[r²SCAN] LiSnTl (space group F4̄3m): total spin moment = 0.00 μB/formula unit
[GGA-PBEsol] CoNi₂RhRu₂ (space group Cm) (remark: doubtful: it relaxed to a cell whose proportions differ from the given one's by over 8%; another spin order may be lower): total spin moment = 2.01 μB/formula unit